[r²SCAN+rVV10] tetragonal Ba9Bi4H [I4/m]: conventional cell volume (Z = 2) = 1140 Å³
[DFT (PBEsol)] orthorhombic Au3CuEu2Pb4 [C222]: unit cell volume (20 atoms) = 511.2 Å³